Computed values

Task: estimate the DFT (LDA) result for tetragonal AuLiO2Te2Y2 (space group P-4m2, tetragonal).
Answer: conventional cell volume (Z = 1) 149.2 Å³ and volume per atom 18.65 Å³

Q: What does DFT-PBEsol give for orthorhombic Hf3Ru4Zr (space group Fmmm, orthorhombic)?
A: The volume of the unit cell is 1063 Å³ and the number of formula units Z is 8.

Task: estimate the PET-MAD-S 1.6 (machine-learned potential) result for tetragonal Ba2HfO4 (space group I4/mmm, tetragonal).
Answer: volume of the unit cell (14 atoms) 233.6 Å³

Q: What does MACE-MPA-0 (machine-learned potential) give for orthorhombic C3Ca2Sc (space group Immm, orthorhombic)?
A: The unit-cell volume (12 atoms) is 199.8 Å³.